Computed values

Crystal; Symmetry; Functional; Result
SnGe5; No. 156; PET-OMat-S (machine-learned potential); ΔEf 0.04 eV/atom
glaserite-type Rb3NaRu2O8; -; r2SCAN meta-GGA; magnetization M 0.00 μB per atom